Calculated properties

- La1 Lu5 Rh2 Ru2 (P4/mmm, No. 123), element: La: r²SCAN, harmonic r2SCAN frequency of the lowest optical mode at Γ (negative values denote imaginary frequencies) 30 cm⁻¹, ω_max(Γ) (r2SCAN, no LO-TO splitting) 171 cm⁻¹, lowest r2SCAN vibrational frequency among modes that double the unit cell (negative for an imaginary mode) -48 cm⁻¹, frequency of the leading phonon instability in r²SCAN (negative, 0 if no mode is unstable) -48 cm⁻¹, maximum phonon frequency (r2SCAN) 177 cm⁻¹
- Ag1 Cs1 O1 (Cmcm, No. 63), element: Cs: r²SCAN, harmonic r2SCAN frequency of the lowest optical mode at Γ (negative values denote imaginary frequencies) 4 cm⁻¹, ω_max(Γ) (r2SCAN, no LO-TO splitting) 515 cm⁻¹, lowest r2SCAN vibrational frequency among modes that double the unit cell (negative for an imaginary mode) 7 cm⁻¹, frequency of the leading phonon instability in r²SCAN (negative, 0 if no mode is unstable) 0 cm⁻¹, maximum phonon frequency (r2SCAN) 544 cm⁻¹, mean phonon wavenumber at the r²SCAN level 171 cm⁻¹
- Ba2 O6 Sr1 W1 (C2/m, No. 12): r²SCAN, harmonic r2SCAN frequency of the lowest optical mode at Γ (negative values denote imaginary frequencies) 59 cm⁻¹, ω_max(Γ) (r2SCAN, no LO-TO splitting) 813 cm⁻¹, lowest r2SCAN vibrational frequency among modes that double the unit cell (negative for an imaginary mode) -21 cm⁻¹, frequency of the leading phonon instability in r²SCAN (negative, 0 if no mode is unstable) -21 cm⁻¹, maximum phonon frequency (r2SCAN) 814 cm⁻¹
- Br2 Fr1 Ra2 Sb1 (P-3m1, No. 164): r²SCAN+rVV10, harmonic r2SCAN frequency of the lowest optical mode at Γ (negative values denote imaginary frequencies) 31 cm⁻¹, ω_max(Γ) (r2SCAN, no LO-TO splitting) 115 cm⁻¹, lowest r2SCAN vibrational frequency among modes that double the unit cell (negative for an imaginary mode) 17 cm⁻¹, frequency of the leading phonon instability in r²SCAN (negative, 0 if no mode is unstable) 0 cm⁻¹, maximum phonon frequency (r2SCAN) 127 cm⁻¹, mean phonon wavenumber at the r²SCAN level 64 cm⁻¹